Simulation summary

crystal	symmetry	case	theory	remark	result
Ag₂GeTeS₂	Imm2, no. 44	Ho incorporated on the Ag sublattice	r2SCAN+rVV10 with HSE06 band edges	further charges may be stable	zero phonon line (hole capture at charge 0) 0.70 eV; relaxation energy (hole capture at charge 0) 0.54 eV; mean phonon energy (hole capture at charge 0) 11 meV; classical barrier to nonradiative capture (hole capture at charge 0) 0.01 eV
ordered MgTe₀.₂₅Se₀.₇₅	R3m, rhombohedral	N_{Te} center	r2SCAN+rVV10 with HSE06 band edges	further charges may be stable	zero phonon line (electron capture at charge 0) 2.06 eV
trigonal elemental selenium	P3₁21, trigonal	Br_{Se} center	r2SCAN+rVV10 with HSE06 band edges	-	zero phonon line (hole capture at charge -1) 0.81 eV; relaxation energy (hole capture at charge -1) 0.35 eV; mean phonon energy (hole capture at charge -1) 9 meV; classical barrier to nonradiative capture (hole capture at charge -1) 0.15 eV; emission peak if radiative (hole capture at charge -1) 0.46 eV; emission width at 300 K (hole capture at charge -1) 0.32 eV
Ga₇Se₁₀	R32, rhombohedral	F_{Se} center, Wyckoff 9d, x = 0.59, y = 0, z = 0	r2SCAN+rVV10 with HSE06 band edges	further charges may be stable	zero phonon line (hole capture at charge -1) 1.35 eV; relaxation energy (hole capture at charge -1) 0.66 eV; mean phonon energy (hole capture at charge -1) 16 meV; lower bound on the Huang Rhys factor (hole capture at charge -1) 41.3; classical barrier to nonradiative capture (hole capture at charge -1) 0.18 eV; emission peak if radiative (hole capture at charge -1) 0.69 eV